Computed values

Task: estimate the PET-MAD-S 1.6 (machine-learned potential) result for TiGe2 (Pnma).
Answer: cell volume (Z = 4) 195.8 Å³ and volume per atom 16.32 Å³

Task: estimate the HSE06 result for Tl2ZrF6 (P-3m1).
Answer: cell volume 165.5 Å³ and number of formula units Z 1

Q: What does r2SCAN give for Cu3Au-type Mn3Ge?
A: The cell volume (4 atoms) is 55.28 Å³ and the volume per atom is 13.82 Å³.

Task: estimate the MACE-MPA-0 (machine-learned potential) result for PdNiSi4 (R-3m) (remark: doubtful: it relaxed to a cell whose proportions differ from the given one's by over 8%).
Answer: cell volume (hexagonal axes, Z = 3) 268.6 Å³

Q: What does r2SCAN+rVV10 give for YBi2 (Pnma)?
A: The cell volume (Z = 4) is 358.3 Å³ and the volume per atom is 29.86 Å³.

Q: What does revPBE give for HfFe2 (Fd-3m)?
A: The cell volume is 351.5 Å³, the number of formula units Z is 8 and the volume per atom is 14.65 Å³.

Task: estimate the mBEEF result for CaLaAgGa (F-43m).
Answer: cell volume (16 atoms) 419.2 Å³

Task: estimate the PBEsol result for CaAgZn2 (R3m).
Answer: cell volume (hexagonal axes) 246.9 Å³ and number of atoms in the cell 12

Task: estimate the PBEsol result for PbHgS2 (P3m1).
Answer: cell volume 118.4 Å³, number of atoms in the cell 4 and volume per atom 29.61 Å³

Q: What does rev-vdW-DF2 give for Nb2Si6C5Ge3 (P3m1)?
A: The cell volume (16 atoms) is 227.4 Å³.

Q: What does PBE give for Ta4W6Al5 (Cmmm)?
A: The cell volume is 482.1 Å³ and the number of atoms in the cell is 30.

Q: What does LDA give for SnSe (F-43m)?
A: The cell volume (8 atoms) is 283.8 Å³ and the volume per atom is 35.48 Å³.